* Ni5SbTe2 in I4/mmm, No. 139: DFT (LDA) unit cell volume (16 atoms) 255.3 Å³
* Sc2AsO2 in I4/mmm, No. 139: DFT-r2SCAN unit cell volume (10 atoms) 151.8 Å³
* alpha-Ti in P63/mmc: PET-OMAD-S (machine-learned potential) unit cell volume (2 atoms) 33.42 Å³
* Fe2WCSn in P4/mmm: DFT-PBEsol unit cell volume 63.11 Å³, number of atoms in the cell 5, volume per atom 12.62 Å³
* Mn4Al3Zn in I4/mmm, No. 139: DFT-HSE06 (remark: doubtful) unit cell volume 248.9 Å³, number of formula units Z 2
* scheelite lutetium vanadate: DFT-r2SCAN unit cell volume 273.3 Å³, number of formula units Z 4, volume per atom 11.39 Å³
* YPdCuZn in R3m, No. 160: DFT-r2SCAN unit cell volume (hexagonal axes, Z = 3) 216.8 Å³, volume per atom 18.07 Å³
* BeSbF5 in P1, No. 1: r2SCAN+rVV10 unit cell volume 194.7 Å³, number of atoms in the cell 14
* KLaO2 in R-3m, No. 166: DFT-PBE unit cell volume (hexagonal axes, 12 atoms) 228.0 Å³, volume per atom 19.00 Å³
* NaBa2Sr2B3N6 in Fmmm, No. 69: DFT-PBEsol unit cell volume (56 atoms) 893.6 Å³
* CdZnSb2 in P212121: DFT-r2SCAN unit cell volume 430.9 Å³, number of formula units Z 4
* Zr3AlN in Cmcm, No. 63: HSEsol unit cell volume 340.3 Å³, number of formula units Z 4
* Fe2P2O7 in C2/m: r2SCAN+U unit cell volume (22 atoms) 244.6 Å³, volume per atom 11.12 Å³
* LiAgBeSiTe4 in I-4: r2SCAN+rVV10 unit cell volume 435.2 Å³, number of formula units Z 2
* TiIn in Pmma: TM unit cell volume 75.15 Å³, number of atoms in the cell 4
* HfFeCoNi in Pmm2, No. 25: DFT-PBEsol unit cell volume (Z = 1) 52.09 Å³, volume per atom 13.02 Å³
* Na3Ni4F18 in R3, No. 146: r2SCAN+U unit cell volume (hexagonal axes, 75 atoms) 936.0 Å³
* Si4C3Ge in P-43m, No. 215: LAK unit cell volume (8 atoms) 103.3 Å³, volume per atom 12.91 Å³
* BeTiO3 in Cmcm: DFT-HSE06 unit cell volume 189.6 Å³, number of atoms in the cell 20
* Ta3Co7FeAl in P3m1: DFT-r2SCAN unit cell volume 153.1 Å³, number of atoms in the cell 12
* Zr2O in P312, No. 149: DFT-PBEsol unit cell volume 280.6 Å³, number of formula units Z 6
* fangite (Tl3AsS4): revPBE+D3 (remark: D3 may have made this false) unit cell volume 1050 Å³, number of formula units Z 4
* Al3F11 in P21/c, No. 14: PBE0 unit cell volume (Z = 2) 307.4 Å³
* La2Zn17 in R-3m, No. 166: DFT-PBE unit cell volume (hexagonal axes) 963.0 Å³, number of formula units Z 3